Calculated properties

Compound & Space group & Method & Linear thermal expansion at 300 K in dynamics under a potential corrected by DFT [10⁻⁶/K] \\
\hline
CoNb$_2$(P$_2$O$_7$)$_3$ & P2$_1$/c & PET-OMat corrected by r²SCAN+U, by classical dynamics at 300 K & 11.4 \\